Computed values

corundum-type Mg$_4$Nb$_2$O$_9$ / r2SCAN / unit cell volume: 321.4 Å³ / number of formula units Z: 2
LiAgHgSnS$_3$Te in P1 / r2SCAN / unit cell volume: 206.4 Å³ / number of formula units Z: 1 / volume per atom: 25.81 Å³
CsRb$_4$Zn$_3$F$_{12}$ in Im$\bar{3}$m / r2SCAN / unit cell volume (40 atoms): 676.8 Å³
SrMo$_2$O$_6$ in P2$_1$/c / r2SCAN / unit cell volume: 509.4 Å³ / number of formula units Z: 4 / volume per atom: 14.15 Å³
PbGeSi2O8 in C2/m / SevenNet-0 (machine-learned potential) / unit cell volume: 238.6 Å³ / number of atoms in the cell: 24 / volume per atom: 9.944 Å³
YTiAl4 in F-43m / r2SCAN / unit cell volume: 436.1 Å³ / number of formula units Z: 4 / volume per atom: 18.17 Å³
In3BP3As in P3m1 / PBEsol / unit cell volume (Z = 1): 180.0 Å³
Zr$_3$RhAl$_3$Si$_2$ in P$\bar{6}$2m / r2SCAN / unit cell volume: 151.3 Å³ / number of atoms in the cell: 9
NaCuAs in P6$_3$/mmc / PBE / unit cell volume (Z = 2): 125.8 Å³
Tb$_4$GaSbS$_9$ in Aea2 / r²SCAN+D3 / unit cell volume: 2609 Å³ / number of formula units Z: 8
Ta2IrPtCu2Al2 in P-4m2 / r2SCAN / unit cell volume: 118.1 Å³ / number of formula units Z: 1
NiV2O5 in P-1 / r²SCAN+U / unit cell volume: 352.0 Å³ / number of atoms in the cell: 32